DFT results

1. amorphous As17Se58Te13S12: r2SCAN+rVV10 (remark: a learned potential made the glass) mass density 4.35 g/cc
2. Ta$_{4}$Ti$_{4}$Ba$_{3}$O$_{21}$ (C2/c): r²SCAN ΔE$_{hull}$ 0.0 meV per atom, energy of cohesion 6.97 eV per atom, ρ 6.60 g/cc, formation energy with SOC -3.330 eV per atom
3. Ru$_{6}$Pa$_{2}$P (Fm$\bar{3}$m): r²SCAN P 3p electron count per atom (filled states) 3.1, band center ε_3p − E$_{F}$ of occupied P states -5.98 eV
4. Zr6CN5 (C2/m): r²SCAN shortest Zr–C bond length 2.27 angstrom, shortest Zr–N bond length 2.29 angstrom
5. CuAuPtTi (I$\bar{4}$m2), neutral copper antisite on the titanium site, 32-atom cell, chemical potentials of the pure elements: r2SCAN+SOC (remark: doubtful: it includes the strain energy of another functional's geometry) formation energy E$_{f}$ 1.31 eV
6. Zr$_{3}$Pb$_{2}$O$_{8}$ (C2/m): GGA-PBEsol K$_{0}$ 85 GPa
7. TaAg$_{3}$Se$_{3}$S (R3m): r2SCAN+rVV10 and r2SCAN max. thickness-shear k² 0.9 %, maximum e$_{31}$,f 0.08 C/m², maximum harvesting FOM (e$_{31}$,f)²/(ε_0ε_r) 0.15 GPa
8. AsSeI (P21/c), at 600 K: r2SCAN+rVV10 median phonon mean free path for heat conduction 5.4 nm, median group speed of heat-conducting phonon modes 1.3 km s⁻¹, median lifetime of the phonons responsible for heat conduction 4.0 ps
9. SnAg$_{2}$F$_{6}$ (P2$_{1}$/c): r²SCAN bulk modulus 17.6 GPa
10. Zn$_{5}$Ir$_{2}$La$_{5}$ (C2/m): r²SCAN average volume per atom 24.9 Å³/atom
11. (100) InAsSe surface (P2$_{1}$/m): r2SCAN+rVV10 valence band maximum below the vacuum level 5.40 eV
12. ordered Hf$_{0.5}$Zr$_{1.5}$Zn (P4/mmm): r²SCAN absorption cross section per unit volume of a small sphere in water from 400 to 700 nm 16 μm²/μm³, absorption cross section per unit volume of a small sphere in water from 700 to 1350 nm 4.5 μm²/μm³